Calculated properties

CuAu-I-type MnPt / r²SCAN / magnetic moment: 0.00 μB per formula unit
cubic Al2NiV3C (Fd-3m, cubic) / GGA-PBE / magnetic moment: 0.00 μB per formula unit
Y2SiBr2 (P-3m1) / r2SCAN+rVV10 / magnetic moment: 0.00 μB per formula unit
tetragonal AlRe2 (I4/mmm, tetragonal) / r2SCAN+rVV10 / magnetic moment: 0.00 μB per formula unit
HfTa2 (P63/mmc) / r²SCAN / magnetic moment: 0.00 μB per formula unit
monoclinic MoCdSrBaO6 (P2_1, monoclinic) / r2SCAN+rVV10 / magnetic moment: 0.00 μB per formula unit
trigonal LiGe2BrCl2 (P-3m1, trigonal) / r2SCAN+D4 / magnetic moment: 0.00 μB per formula unit
ε-SnAg3 (Pmmn, orthorhombic) / r2SCAN+rVV10 / magnetic moment: 0.00 μB per formula unit
cubic RhMn4Ta (F-43m, cubic) / r²SCAN / magnetic moment: 0.00 μB per formula unit
cubic LaNa3O3 (Pm-3m, cubic) / r2SCANh / magnetic moment: 0.00 μB per formula unit
Sc2BeGa (Fm-3m) / r²SCAN / magnetic moment: 0.00 μB per formula unit
orthorhombic NiPdPtFe (Pmm2, orthorhombic) / revPBE (remark: another spin order may be lower) / magnetic moment: 4.59 μB per formula unit
monoclinic Sn4Sr3BaO12 (Pm, monoclinic) / r²SCAN / magnetic moment: 0.00 μB per formula unit
BaCu4As2 (R-3m) / r²SCAN / magnetic moment: 0.00 μB per formula unit
tetragonal Ni2Y3Ge3Si (I4_1md, tetragonal) / r²SCAN / magnetic moment: 0.00 μB per formula unit
monoclinic PuPbTl2Se4 (P2/m, monoclinic) / r2SCAN+rVV10 / magnetic moment: 0.00 μB per formula unit